DFT results

With DFT-r2SCAN, we obtain for the (001) surface of Sc3Se2S (Immm) (ending in Se over Sc) a surface energy of 0.74 J m-2. With DFT-r2SCAN, we obtain for the (1 0 -1) surface plane of lithium triniobate (LiNb3O8) (No. 14) a surface energy of 1.03 J m-2. Calculations on the (2 1 0) surface plane of LiCaAs (No. 62) with r2SCAN+rVV10 yield a surface energy of 0.92 J m-2. With DFT-r2SCAN, we obtain for the (1 1 1) surface plane of Pt2PdAl (No. 69) (top layer Pd, then PtAl) a surface energy of 1.69 J m-2. Calculations on the (1 0 0) surface plane of Ba4Mn2TaSbO11F (No. 36) with DFT-r2SCAN yield a surface energy of 0.99 J m-2. With DFT-r2SCAN, we obtain for the (1 1 1) surface plane of lanthanum magnesium titanate (La2MgTiO6) (No. 14) (remark: perhaps lowered by a distortion) a surface energy of 1.21 J m-2. With DFT-r2SCAN, we obtain for the (100) surface of V4Mo3Tc (I4/mmm) a surface energy of 3.00 J m-2. Calculations on the (0 0 1) surface plane of CsFeSe2 (No. 12) with r2SCAN+rVV10 yield a surface energy of 0.22 J m-2. With DFT-r2SCAN, we obtain for the (0 1 0) surface plane of BaLaAlO4 (No. 19) a surface energy of 1.10 J m-2. Calculations on the (1 0 1) surface plane of Sr2Pd3Bi5 (No. 72) with r2SCAN+rVV10 yield a surface energy of 0.53 J m-2. Calculations on the (1 0 1) surface plane of YNi2Cu4 (No. 139) (film 11.3 angstroms in thickness) with DFT-r2SCAN yield a surface energy of 1.86 J m-2. Calculations on the (10-10) surface of Ti3MoRh2 (P-3m1) (7.5 Å film) with DFT-PBEsol yield a surface energy of 2.78 J m-2. With r2SCAN+rVV10, we obtain for the (0 1 0) surface plane of LaBi5O9 (No. 8) (remark: perhaps lowered by a distortion) a surface energy of 0.47 J m-2. With DFT-r2SCAN, we obtain for the (3 2 1) surface plane of bcc iron (No. 229) a surface energy of 2.61 J m-2. When Fe (δ, Im-3m) is measured, the mean surface energy is 2.08 J/m² (solid at melting point). Calculations on the (0 0 1) surface plane of Ta5Nb4Ni28 (No. 12) (without spin polarization) with DFT-r2SCAN yield a surface energy of 2.70 J m-2. Calculations on the (21-31) surface of Li3Au5S4 (R-3m) with DFT-r2SCAN yield a surface energy of 0.39 J m-2. With DFT-r2SCAN, we obtain for the (1 0 0) surface plane of zircon lutetium orthovanadate (film 10.5 angstroms in thickness) a surface energy of 0.68 J m-2. Calculations on the (10-11) surface plane of Bi2Nb3S6 (No. 193) (top layer S (out of BiS2), then Nb, half a plane of S, BiS (out of BiS2) and Nb) with DFT-r2SCAN yield a surface energy of 1.09 J m-2. With DFT-r2SCAN, we obtain for the (1 0 0) surface plane of LiAsN2 (No. 122) (remark: may be polar) a surface energy of 1.74 J m-2. Calculations on the (1 0 -2) surface plane of MnFeF5 (No. 15) (top layer F, then MnFeF3) with r2SCAN+U yield a surface energy of 0.46 J m-2. Calculations on the (0 1 3) surface plane of SrPdCu (No. 74) with DFT-r2SCAN yield a surface energy of 0.75 J m-2. With r2SCAN+U, we obtain for the (1 1 0) surface plane of spiroffite (Mn2Te3O8) a surface energy of 0.39 J m-2. Calculations on the (1 1 1) surface plane of CaGdHg2 (No. 225) with DFT-r2SCAN yield a surface energy of 0.88 J m-2. With r2SCAN+U, we obtain for the (100) surface of BaMo3O10 (P21/c) a surface energy of 0.22 J m-2. With DFT-r2SCAN, we obtain for the (1 0 0) surface plane of ThPt2B2C (No. 139) (film 7.6 angstroms in thickness) a surface energy of 2.16 J m-2. Calculations on the (1 1 0) surface plane of rubidium auride (RbAu) (No. 225) with DFT-r2SCAN yield a surface energy of 0.19 J m-2. Calculations on the (10-14) surface plane of NaTmS2 (No. 166) (top layer S, then NaTm) with DFT-r2SCAN yield a surface energy of 0.53 J m-2. With DFT-r2SCAN, we obtain for the (1 1 1) surface plane of LaSnF (No. 129) a surface energy of 0.50 J m-2. With DFT-r2SCAN, we obtain for the (2 1 1) surface plane of YGa6 (No. 125) (remark: perhaps lowered by a distortion) a surface energy of 0.85 J m-2. With DFT-r2SCAN, we obtain for the (11-20) surface plane of barium hexafluoroiridate(IV) (BaIrF6) (No. 148) (top layer F, then F, F and BaIr) a surface energy of 0.27 J m-2. With r2SCAN+rVV10, we obtain for the (0 0 1) surface plane of ZrSeCl (No. 59) a surface energy of 0.14 J m-2. Calculations on the (1 0 1) surface plane of K5SiP3 (No. 14) with DFT-r2SCAN yield a surface energy of 0.23 J m-2.